TlThF5 [Amm2] by hybrid DFT (HSE06) → theoretical E_g 5.10 eV